Calculated properties

r²SCAN gives CrAl₂ in P6/mmm a conventional cell volume of 40.61 Å³ and a number of formula units Z of 1.
r2SCAN+rVV10 predicts that K₃YTh₂S₆ in C2/m has a conventional cell volume (24 atoms) of 630.7 Å³.
r2SCAN+rVV10 gives Ca₂LaN in P4/nmm a conventional cell volume of 231.0 Å³, a number of formula units Z of 2 and a volume per atom of 28.88 Å³.
r²SCAN predicts that Pd3InSn2 in P-6m2 has a conventional cell volume of 123.1 Å³, a number of atoms in the cell of 6 and a volume per atom of 20.51 Å³.